PBE predicts that K2NiAs2 (space group Cmcm) has an energy of formation of -0.3 eV/atom.
r2SCAN+rVV10 gives ZnBeTe2 (space group P-4m2) an energy of formation of -0.5 eV/atom.
r²SCAN predicts that BaCa(CO3)2 (space group P21/m) has an energy of formation of -2.4 eV/atom.
PBE predicts that Ge5Si3C2 (space group Cm) has an energy of formation of 0.3 eV/atom.
r2SCAN+rVV10 predicts that CaBiI (space group P4/nmm) has an energy of formation of -1.2 eV/atom.
r²SCAN gives CsAuTe (space group Pmma) an energy of formation of -0.8 eV/atom.
r2SCAN+rVV10 gives Cs2CrP2 (space group P4_2/m) an energy of formation of -0.4 eV/atom.
r²SCAN predicts that Mn3Ni4Cu2Ga3 (space group Immm) has an energy of formation of -0.3 eV/atom.